Simulation summary

| crystal | symmetry | functional | result |
|---|---|---|---|
| LaCo2SiP | I4mm | r²SCAN + spin-orbit coupling | orbital moments (spins along c, La) -0.001 μB; orbital moments (spins along c, Co) 0.027 μB; orbital moments (spins along a, Si) 0.000 μB |
| Zr<sub>2</sub>Fe<sub>2</sub>Zn | #71 | r²SCAN + spin-orbit coupling | orbital moments (spins along c, Zr) -0.001 μB |
| Ti2CoRh | Fm-3m | r²SCAN + spin-orbit coupling | orbital moments (spins along a, Co) 0.041 μB; orbital moments (spins along a, Rh) 0.012 μB |
| K<sub>2</sub>CrSnF<sub>6</sub> | #12 | r²SCAN + spin-orbit coupling | orbital moments (spins along [0.78 0 1], Cr) -0.036 μB; orbital moments (spins along b, Cr) -0.011 μB |
| CoPt<sub>2</sub> | #139 | r²SCAN + spin-orbit coupling | orbital moments (spins along c, Co) 0.070 μB; orbital moments (spins along c, Pt) 0.057 μB; orbital moments (spins along a, Co) 0.017 μB; orbital moments (spins along a, Pt) 0.058 μB |
| W<sub>2</sub>FeB<sub>2</sub> | #71 | r²SCAN + spin-orbit coupling | orbital moments (spins along a, W) -0.011 μB; orbital moments (spins along a, Fe) 0.150 μB |
| Sc<sub>12</sub>MgFe<sub>6</sub> | #204 | r²SCAN + spin-orbit coupling | orbital moments (spins along a, Fe) 0.037 μB |
| V3FeRu2 | P4/mmm | r²SCAN + spin-orbit coupling | orbital moments (spins along a, Ru) 0.009 μB |
| CuFeCr<sub>4</sub>Se<sub>8</sub> | #216 | r²SCAN + spin-orbit coupling | orbital moments (spins along a, Cu) 0.010 μB; orbital moments (spins along a, Fe) 0.073 μB; orbital moments (spins along a, Cr) -0.006 μB |
| VRhP | #62 | r²SCAN + spin-orbit coupling | orbital moments (spins along b, Rh) 0.001 μB; orbital moments (spins along c, Rh) 0.003 μB |
| TlMgVBr<sub>6</sub> | #5 | r²SCAN + spin-orbit coupling | orbital moments (spins along b, V) -0.026 μB |
| Fe<sub>2</sub>RhGa | #216 | r²SCAN + spin-orbit coupling | orbital moments (spins along a, Rh) 0.019 μB |